Within r2SCAN meta-GGA, monoclinic Ti4AsTe5 in C2/m, #12 is found to have a resistivity times mean free path along worst axis of 106 ×10⁻¹⁶ Ω m².
tetragonal Zn2Rh5Ti in I4/mmm, #139 was studied in r2SCAN meta-GGA, where its resistivity times mean free path along worst axis equals 16.0 ×10⁻¹⁶ Ω m².
orthorhombic La3SiSb in Cmmm, #65 was studied in r2SCAN+rVV10, where its resistivity times mean free path along worst axis equals 115 ×10⁻¹⁶ Ω m².
Within r2SCAN meta-GGA, Fe2Sb in P4/nmm is found to have a resistivity times mean free path along worst axis of 59.5 ×10⁻¹⁶ Ω m².